| compound | space group | method | result |
|---|---|---|---|
| Pb2S3SeSn2 | Pmmm | WC | volume of the conventional unit cell 207.6 Å³; number of formula units Z 1; volume per atom 25.95 Å³ |
| GeH3BrClF | Pnma | HSE06+D3(BJ) | unit cell volume 561.8 Å³; number of atoms in the cell 28; volume per atom 20.06 Å³ |
| GeMgSe3Zn | P3m1 | r2SCAN | unit-cell volume 123.6 Å³; number of formula units Z 1 |
| Mo4TaW3 | Pmmm | r2SCAN+SOC | cell volume (Z = 1) 127.8 Å³; volume per atom 15.98 Å³ |